First-principles data

Compound; Space group; Functional; Unit cell volume (24 atoms) [Å³]; Volume per atom [Å³]
cubic YNi2 intermetallic; Fd-3m; HSEsol; 350.0; 14.58